First-principles data

According to HSE06, CdMgSe2 (space group Pmc21) has a frequency of the lowest Γ-point optical mode (negative values denote imaginary frequencies) of 37.73 1/cm. At the PBEsol level, Ca3SiO (space group Imma) shows a frequency of the lowest Γ-point optical mode (negative values denote imaginary frequencies) of 10.53 1/cm. According to SevenNet-0 (machine-learned potential), MgY3C (space group Pm-3m) (uniaxially strained by +1% along [110]) has a frequency of the lowest Γ-point optical mode (negative values denote imaginary frequencies) of 95.74 1/cm. At the r2SCAN level, La3SnO (space group Pm-3m) (+1.6% biaxial strain parallel to (001), zero out-of-plane strain) shows a frequency of the lowest Γ-point optical mode (negative values denote imaginary frequencies) of 88.10 1/cm. According to r2SCAN, Mo5Pt (space group Cmmm) (at the lattice parameters of V5Pt) has a frequency of the lowest Γ-point optical mode (negative values denote imaginary frequencies) of -83.36 1/cm. At the PBEsol level, TaV2SiC4 (space group P3m1) (at p = 4.5 GPa) shows a frequency of the lowest Γ-point optical mode (negative values denote imaginary frequencies) of 81.21 1/cm. At the PBEsol level, NbNiCo4 (space group F-43m) shows a frequency of the lowest Γ-point optical mode (negative values denote imaginary frequencies) of 80.08 1/cm. According to PBEsol, Ca2Cu2PAs (space group P-6m2) (uniaxial [1-100] strain of +1.6%, laterally clamped) has a frequency of the lowest Γ-point optical mode (negative values denote imaginary frequencies) of 88.92 1/cm. According to r2SCAN, TiRu2Ge (space group Fm-3m) (+3.6% shear strain between [110] and [001]) has a frequency of the lowest Γ-point optical mode (negative values denote imaginary frequencies) of 189.6 1/cm. According to HSE06, CdZn2Se3 (space group P3m1) (at p = 4.5 GPa) has a frequency of the lowest Γ-point optical mode (negative values denote imaginary frequencies) of 33.07 1/cm. According to PET-OMat-S (machine-learned potential), RePd2Co (space group I4/mmm) has a frequency of the lowest Γ-point optical mode (negative values denote imaginary frequencies) of 73.38 1/cm. At the r2SCAN level, MgSO4 (space group Pmn21) shows a frequency of the lowest Γ-point optical mode (negative values denote imaginary frequencies) of 167.1 1/cm, a directionally averaged lattice thermal conductivity κL at 300 K of 6.258 W/(m K) and an average lattice thermal conductivity of the isotopically pure crystal at 300 K of 6.307 W/(m K). At the PBEsol level, GaAl4N5 (space group I4/m) (at 16 GPa) shows a frequency of the lowest Γ-point optical mode (negative values denote imaginary frequencies) of 261.8 1/cm and a κL perpendicular to c at 300 K of 47.06 W/(m K). According to PBEsol+SOC, MgZrAuZn (space group F-43m) (on the lattice of MgZrAuAg) has a frequency of the lowest Γ-point optical mode (negative values denote imaginary frequencies) of 94.03 1/cm. At the HSE06 level, ZrCrN (space group P4/nmm) shows a frequency of the lowest Γ-point optical mode (negative values denote imaginary frequencies) of 83.42 1/cm. At the PBEsol level, Lu2ScSn3O6 (space group C2/m) shows a frequency of the lowest Γ-point optical mode (negative values denote imaginary frequencies) of 49.25 1/cm. At the HSE06 level, V7Ge (space group Pm-3) shows a frequency of the lowest Γ-point optical mode (negative values denote imaginary frequencies) of 138.6 1/cm. According to PBEsol, RuPtNiAl3 (space group P4mm) has a frequency of the lowest Γ-point optical mode (negative values denote imaginary frequencies) of 96.20 1/cm, a phonon-induced electrical resistivity parallel to the basal plane at 300 K of 10.21 μΩ-cm, a phonon contribution to the c-axis resistivity at 300 K of 15.72 μΩ-cm, an electron-phonon coupling parameter of 0.310 and an electronic mean free path ℓ at 300 K of 17.70 nm. At the Stillinger-Weber (force field) level, Hg3ZnSe4 (space group Amm2) (at p = 2 GPa) shows a frequency of the lowest Γ-point optical mode (negative values denote imaginary frequencies) of 46.85 1/cm. According to HSE06, Ni2Al (space group Fd-3m) (at the lattice parameters of Ni2In) (remark: doubtful: the run may have ended in a false, metastable or unconverged electronic or spin state) has a frequency of the lowest Γ-point optical mode (negative values denote imaginary frequencies) of 79.18 1/cm. At the PBEsol level, ScSeS (space group P-1) shows a frequency of the lowest Γ-point optical mode (negative values denote imaginary frequencies) of 85.70 1/cm. At the PBEsol level, Sn2As2Te5 (space group Cm) shows a frequency of the lowest Γ-point optical mode (negative values denote imaginary frequencies) of -46.89 1/cm. At the rVV10 level, Pb3Zn2Se5 (space group R3m) shows a frequency of the lowest Γ-point optical mode (negative values denote imaginary frequencies) of 18.67 1/cm. At the HSE06+D3(BJ) level, SnTeHBr (space group R3m) shows a frequency of the lowest Γ-point optical mode (negative values denote imaginary frequencies) of 31.07 1/cm. According to PET-MAD-S 1.6 (machine-learned potential), SnGe (space group C2/m) (at p = 2 GPa) has a frequency of the lowest Γ-point optical mode (negative values denote imaginary frequencies) of 43.08 1/cm. According to HSE06, Ti4NiAg (space group P4/mmm) has a frequency of the lowest Γ-point optical mode (negative values denote imaginary frequencies) of 96.89 1/cm. According to HSE06, CuZnGe (space group F-43m) has a frequency of the lowest Γ-point optical mode (negative values denote imaginary frequencies) of 140.0 1/cm. At the PET-OMat-S+D3(BJ) (machine-learned potential) level, NaH2N (space group P-421m) shows a frequency of the lowest Γ-point optical mode (negative values denote imaginary frequencies) of 142.2 1/cm. According to HSE06, Be3MgSeTe3 (space group R3m) (uniaxially strained by -0.8% along [0001]) has a frequency of the lowest Γ-point optical mode (negative values denote imaginary frequencies) of 38.45 1/cm. According to PET-OMat-S (machine-learned potential), ScN (space group P-6m2) has a frequency of the lowest Γ-point optical mode (negative values denote imaginary frequencies) of -122.3 1/cm. According to EAM (force field), Cu5Co3Ni6 (space group Cm) has a frequency of the lowest Γ-point optical mode (negative values denote imaginary frequencies) of 79.86 1/cm. At the PBEsol level, YO2 (space group Immm) shows a frequency of the lowest Γ-point optical mode (negative values denote imaginary frequencies) of 80.87 1/cm.